Simulation summary

compound  symmetry  functional  result
RbTl2Sn2  No. 139  r²SCAN+rVV10  cell volume 331.9 Å³; number of atoms in the cell 10; volume per atom 33.19 Å³
La2YO3  No. 164  DFT (r2SCAN)  unit cell volume 95.82 Å³; number of atoms in the cell 6